r2SCAN gives Y2Rh3IrGa4 [P-4m2] a principal EFG component Vzz at the Y site of -0.82 ×10²¹ V/m².

r2SCAN+rVV10 predicts that amorphous Al13.2Sn11.7In7.5Ga5.3O62.3 (remark: a learned potential made the glass) has a mass density of 5.37 g/cm3.

r2SCAN with HSE06 band edges gives In on the Cu site (In_{Cu}) in Cu3In2GaSe6 (copper indium gallium selenide) [C2] (Wyckoff 2b, (x, y, z) = (0, 0.25, 0.5)) (remark: further charges may be stable) a trap level Et − Ev (+2/+1) of 0.92 eV, a trap depth Ec − Et (+2/+1) of 0.03 eV, a trap level Et − Ev (+1/0) of 0.94 eV and a donor ionization energy (+1/0) of 0.01 eV.

r2SCAN predicts that Pr3WO6(BO3) [P63] has a shear modulus G of 58.2 GPa, a Young modulus of 152 GPa, a Poisson's ratio of 0.30, a ρ of 6.80 g/cm3, a bulk modulus of 130 GPa and a universal anisotropic index of 0.02.